First-principles data

Within r²SCAN+rVV10, orthorhombic In2Ca3As4 (space group Pnnm, #58) is found to have an elastic tensor component C44 of 45.0 GPa, an elastic tensor component C55 of 37.4 GPa and an elastic tensor component C66 of 26.4 GPa.
orthorhombic Cs5As2Br2 (space group Cmce, #64) was studied in r²SCAN+rVV10, where its mean Bader effective charge Q_B of Cs equals 0.75 e, its mean Bader effective charge Q_B of As equals -1.03 e and its mean Bader effective charge Q_B of Br equals -0.83 e.
orthorhombic TiBa2Se3S (space group Immm, #71) was studied in r²SCAN+rVV10, where its imaginary part of the dielectric constant due to interband transitions at 3 eV equals 2.9 and its imaginary part of the dielectric constant due to interband transitions at 5 eV equals 8.6.
hexagonal Ca4Mn3O15B3C (space group P63, #173) was studied in HSE06, where its theoretical bandgap equals 3.3 eV.
orthorhombic Mg2CdSe2Te (space group Cmc21, #36) was studied in TASK, where its theoretical direct band gap equals 3.733 eV.
Within r²SCAN+rVV10, hexagonal Zr(0001) on a cubic ZrRh3(111) substrate is found to have a W_sep of 5.10 J/m², a d_min (film–substrate) of 2.63 Å and a contact potential across the interface of -0.12 eV.
Within MACE-MPA-0 (machine-learned potential), cubic Cd3ZnSe4 (space group P-43m, #215) is found to have a highest Γ-point phonon frequency of the simulation cell of 204.6 cm^-1.
orthorhombic ZnGd2BaO5 (space group Pnma, #62) was studied in r²SCANh, where its theoretical bandgap equals 4.4 eV.
Zn2FeTaO6 (space group P21/m) was studied in HSE06, where its theoretical bandgap equals 3.8 eV.
Within r²SCAN shifted to the HSE06 gap, orthorhombic ScAgBaS3 (space group Pnma, #62) is found to have a refractive index along the a axis at 589 nm of 2.62, a refractive index along the b axis at 589 nm of 2.76 and a refractive index n_c at 589 nm of 2.76.
Within r²SCAN+rVV10, BaScP (space group P4/nmm) is found to have a wavelength of the dip in R(λ) of 690 nm and a reflectance R(λ_dip) of 21 %.
Within r²SCAN with HSE06 band edges, carbon substituting for oxygen (C_{O}) in monoclinic AgInS2O8 (space group C2/m, #12) (site 4i at 0.25 0 0.44) is found to have a (+1/+2) CTL above the VBM of 1.44 eV, a (+1/+2) CTL below the CBM of 2.87 eV, a (0/+1) CTL above the VBM of 1.52 eV, a (0/+1) CTL below the CBM of 2.79 eV, a (-1/0) CTL above the VBM of 3.05 eV and a (-1/0) CTL below the CBM of 1.26 eV.
rhombohedral PbGe3Te4 (space group R3m, #160) (at 3 GPa) was studied in LDA, where its theoretical bandgap equals 0.4 eV.
Within r2SCAN, hexagonal Ga3Cu3Rh (space group P63/m, #176) is found to have a wavelength of the dip in R(λ) of 540 nm and a reflectance R(λ_dip) of 47 %.
orthorhombic Ir2Rh3Ca2B4 (space group Fmmm, #69) was studied in r2SCAN, where its volume-normalised absorption cross-section of a small spherical particle in water over 400–700 nm equals 17 μm²/μm³ and its volume-normalised absorption cross-section of a small spherical particle in water over 700–1350 nm equals 5.1 μm²/μm³.
orthorhombic ZnAuSc (space group Immm, #71) was studied in r2SCAN, where its 450 nm reflectance equals 48 %, its 550 nm reflectance equals 48 %, its 633 nm reflectance equals 55 % and its 650 nm reflectance equals 56 %.